Computed values

Task: estimate the DFT (PBEsol) result for IrNiPd4 in Amm2.
Answer: volume of the unit cell 166.9 Å³ and number of formula units Z 2

Task: estimate the r2SCAN+rVV10 result for tetragonal Cs2FeCl6 in I4/mmm.
Answer: cell volume V 507.8 Å³ and number of atoms in the cell 18

Q: What does r2SCAN+U give for triclinic CuCrO4 in P-1?
A: The unit-cell volume is 149.8 Å³ and the number of atoms in the cell is 12.

Task: estimate the DFT (PBEsol) result for tetragonal Li6SiWS8 in P-42m.
Answer: cell volume V (Z = 1) 423.6 Å³

Task: estimate the DFT (PBEsol) result for rhombohedral BaY2HfO6 in R32.
Answer: unit cell volume (hexagonal axes, 30 atoms) 449.1 Å³

Q: What does DFT (PBEsol) give for rhombohedral Y2SiSe in R-3m?
A: The unit-cell volume (hexagonal axes) is 284.9 Å³, the number of formula units Z is 3 and the volume per atom is 23.74 Å³.

Q: What does DFT (r2SCAN) give for orthorhombic Ni4SiP in Pmc21?
A: The unit cell volume (Z = 2) is 132.0 Å³ and the volume per atom is 11.00 Å³.

Task: estimate the DFT (LDA) result for monoclinic Tl2ZnBr4 in P21.
Answer: volume of the conventional unit cell (Z = 2) 413.3 Å³ and volume per atom 29.52 Å³

Q: What does DFT (r2SCAN) give for Rb2Cd2SbBi in P4mm?
A: The volume of the unit cell (Z = 1) is 212.6 Å³ and the volume per atom is 35.44 Å³.

Task: estimate the DFT (r2SCAN) result for face-centered cubic Pr.
Answer: unit cell volume 146.6 Å³, number of atoms in the cell 4 and volume per atom 36.66 Å³

Task: estimate the DFT (LDA) result for La2Ni3Si in P-6m2.
Answer: cell volume V (Z = 1) 111.4 Å³

Task: estimate the MACE-MPA-0 (machine-learned potential) result for orthorhombic ordered Zr0.5Ti0.5Si in Pmn21.
Answer: conventional cell volume 129.7 Å³, number of atoms in the cell 8 and volume per atom 16.21 Å³

Q: What does SevenNet-0 (machine-learned potential) give for AlTaO4 in Cmc21?
A: The unit-cell volume (24 atoms) is 293.8 Å³.

Q: What does DFT (PBEsol) give for tetragonal Ni7GaAs2 in I4/mmm?
A: The unit cell volume is 243.7 Å³ and the number of formula units Z is 2.

Task: estimate the SevenNet-0 (machine-learned potential) result for monoclinic TaTiSiGe in Pm.
Answer: volume of the unit cell (Z = 2) 125.8 Å³ and volume per atom 15.73 Å³

Q: What does hybrid DFT (HSE06) give for AgTaO3 in R-3c?
A: The unit cell volume (hexagonal axes) is 364.5 Å³ and the number of formula units Z is 6.

Task: estimate the DFT (r2SCAN) result for CaBiH in P4/nmm.
Answer: unit cell volume 146.5 Å³ and number of atoms in the cell 6

Task: estimate the PBE+U result for tetragonal EuAu2Al2 in P4/nmm.
Answer: unit cell volume 212.9 Å³ and number of formula units Z 2

Task: estimate the DFT (r2SCAN) result for orthorhombic MoB in Pmma.
Answer: unit cell volume 45.40 Å³, number of atoms in the cell 4 and volume per atom 11.35 Å³

Task: estimate the DFT (PBEsol) result for cubic Li12MgZn12In4Ge16 in I-43m.
Answer: cell volume 1660 Å³ and number of atoms in the cell 90

Q: What does DFT (r2SCAN) give for monoclinic Na4Sn3F10 in C2/c?
A: The conventional cell volume (68 atoms) is 1171 Å³.

Q: What does DFT (PBE) give for orthorhombic CsMgAlF6 in Imma?
A: The unit-cell volume is 534.2 Å³, the number of formula units Z is 4 and the volume per atom is 14.84 Å³.

Q: What does DFT (PBEsol) give for Cs2Hg2Br2I3Cl in Pm?
A: The unit cell volume is 432.1 Å³ and the number of atoms in the cell is 10.

Q: What does r2SCAN+rVV10 give for CdAt2 in P63mc?
A: The conventional cell volume is 233.2 Å³, the number of formula units Z is 2 and the volume per atom is 38.86 Å³.

Q: What does r2SCAN+rVV10 give for Tl2HgI8 in C2/m?
A: The unit cell volume (22 atoms) is 919.4 Å³.

Q: What does DFT (r2SCAN) give for rhombohedral Cs3YF6 in R-3c?
A: The conventional cell volume (hexagonal axes) is 1438 Å³ and the number of formula units Z is 6.

Q: What does DFT (r2SCAN) give for cubic TlBa2SbO6 in Fm-3m?
A: The unit-cell volume (40 atoms) is 596.8 Å³.

Q: What does DFT (r2SCAN) give for cubic CsI in Fm-3m?
A: The unit cell volume (8 atoms) is 472.2 Å³ and the volume per atom is 59.02 Å³.

Task: estimate the r2SCAN+SOC result for In2AlAsSb2 in Pm.
Answer: cell volume V (Z = 2) 370.7 Å³

Task: estimate the DFT (r2SCAN) result for trigonal BaHfV2O8 in P-3m1.
Answer: volume of the conventional unit cell 199.1 Å³ and number of formula units Z 1

Q: What does DFT (PBEsol) give for trigonal BaAl2Ge2O8 in P-3?
A: The volume of the unit cell (13 atoms) is 202.5 Å³.

Task: estimate the r2SCAN+rVV10 result for tetragonal LiAcCl4 in I41/a.
Answer: cell volume V (24 atoms) 621.1 Å³